Simulation summary

| compound | space group | case | method | mean E_B(Si 2p3/2) with the core hole included [eV] | ΔE_B of Si 2p3/2 (max − min over sites) [eV] |
|---|---|---|---|---|---|
| Al1 C2 N1 Si2 | P63mc | element: Si | r2SCAN, with a core hole | 99.24 | 0.60 |